formula	space group	functional	calculated E_g [eV]
ordered SrSn₀.₅Ge₀.₅P₂	I4̄	HSE06	1.57